Calculated properties

| formula | space group | system | theory | remark | result |
|---|---|---|---|---|---|
| Y2Cu2In | #127 | - | r2SCAN | - | V_zz at the Y nucleus 3.29 ×10²¹ V/m²; EFG asymmetry parameter η at the Y site 0.84; V_zz at the Cu nucleus 4.29 ×10²¹ V/m²; EFG asymmetry parameter η at the Cu site 0.71; magnitude of e²qQ/h at the Cu site 22.8 MHz; maximum copper nuclear quadrupole resonance (NQR) frequency 12.3 MHz |
| InAl3N2P2 | Cm | on the lattice of InAl3N2As2 | PBEsol | - | lowest zone-center optical phonon frequency (negative if imaginary) 63.72 cm⁻¹ |
| BaGaSiF | P4/nmm | on the lattice of BaAlSiF | r2SCAN | doubtful: a control may not isolate what it is meant to, or may not be quite as described; without LO-TO splitting | top zone-centre optical mode 307 cm⁻¹ |
| Y5SiBi4 | I4/m | - | r2SCAN+rVV10 | - | bulk modulus B_0 62 GPa |